| Crystal | Space group | Functional | Colour CIELAB (L*) | Colour CIELAB (a*) | Colour CIELAB (b*) | Colour CIELAB (C*) |
|---|---|---|---|---|---|---|
| K2Zn3ScF12 | R-3m | r²SCAN | 20 | -1 | 10 | 10 |